crystal & symmetry & theory & modulus of rigidity (G) [GPa] & Young modulus [GPa] & Poisson ratio & theoretical density [g/cm³] & bulk modulus (K) [GPa] & universal anisotropy index A^U \\
\hline
orthorhombic NiPt$_3$Al & Cmcm, No. 63 & r²SCAN & 84.9 & 227 & 0.34 & 16 & 229 & 0.53 \\